DFT results

- BaAg3Si (R3m): BEEF-vdW unit cell volume (hexagonal axes) 374.6 Å³, number of atoms in the cell 15, volume per atom 24.97 Å³
- Sr4V6O13 (I-43m): PBE+U cell volume V 873.1 Å³, number of atoms in the cell 46, volume per atom 18.98 Å³
- MnCoPtAu6 (Cm): DFT (PBEsol) cell volume (Z = 2) 284.2 Å³, volume per atom 15.79 Å³
- LaRuGe3 (I4mm): DFT (PBEsol) conventional cell volume 194.7 Å³, number of formula units Z 2